{"formula": "Cmcm ScGe(111) on P42/mnm TiO2(110)", "xc": "r2SCAN+rVV10 with HSE06 band edges", "remark": "this method failed a lab check: a barrier's change between two metals on one substrate", "electron barrier [eV]": 0.38, "hole barrier [eV]": 3.00}
{"formula": "MoO2(101) [P42/mnm] deposited on AlSb(110) [F-43m]", "xc": "r2SCAN+rVV10 with HSE06 band edges", "remark": "this method failed a lab check: a barrier's change between two metals on one substrate", "electron barrier [eV]": 1.16, "hole barrier [eV]": 0.39}
{"formula": "AlGaAs2(001)–CoSi interface", "xc": "r2SCAN with HSE06 band edges", "remark": "this method failed a lab check: a barrier's change between two contacts on one III–V crystal; this method failed a lab check: a barrier's change between two nitrides or other such compounds on Si or Ge", "electron barrier [eV]": 0.88, "hole barrier [eV]": 0.86}
{"formula": "NiSi(111) [Pnma] deposited on Mg3P2O8(011) [P21/c]", "xc": "r2SCAN+rVV10 with HSE06 band edges", "remark": "this method failed a lab check: a barrier's change between two metals on one substrate", "electron barrier [eV]": 2.83, "hole barrier [eV]": 4.41}
{"formula": "W(110) on LiTaO3(10−10) (lithium niobate structure)", "xc": "r2SCAN+rVV10 with HSE06 band edges", "electron barrier [eV]": 1.02}
{"formula": "Pd(111) on MgO(001) (rock salt structure)", "xc": "r2SCAN+rVV10 with HSE06 band edges", "electron barrier [eV]": 4.24}
{"formula": "TaN(10-11) [P-6m2] deposited on Th2N2Te(101) [I4/mmm]", "xc": "r2SCAN+rVV10 with HSE06 band edges", "remark": "this method failed a lab check: a barrier's change between two metals on one substrate", "electron barrier [eV]": 0.38, "hole barrier [eV]": 1.66}
{"formula": "HfSe2 monolayer supported on PtTe", "xc": "r2SCAN+rVV10 with HSE06 band edges", "remark": "this method failed a lab check: a barrier's change between two contacts, against spectra", "electron barrier [eV]": 0.265, "hole barrier [eV]": 0.871}
{"formula": "Mo2GaC(0001) [P63/mmc] deposited on Bi2In4S9(001) [P21/m]", "xc": "r2SCAN+rVV10 with HSE06 band edges", "remark": "this method failed a lab check: a barrier's change between two metals on one substrate", "electron barrier [eV]": -0.05, "hole barrier [eV]": 2.35}
{"formula": "P63/mmc Sr(0001) on P63/mmc SrAgP(0001)", "xc": "r2SCAN+rVV10 with HSE06 band edges", "remark": "this method failed a lab check: a barrier's change between two metals on one substrate", "electron barrier [eV]": 0.568, "hole barrier [eV]": 0.374}
{"formula": "diamond(110)–Nb3Ga2 interface", "xc": "r2SCAN with HSE06 band edges", "remark": "this method failed its lab check", "electron barrier [eV]": 4.09, "hole barrier [eV]": 1.21}
{"formula": "SnSe2 monolayer supported on Sb(0001)", "xc": "r2SCAN+rVV10 with HSE06 band edges", "remark": "this method failed a lab check: a barrier's change between two contacts, against spectra", "electron barrier [eV]": 0.137, "hole barrier [eV]": 1.298}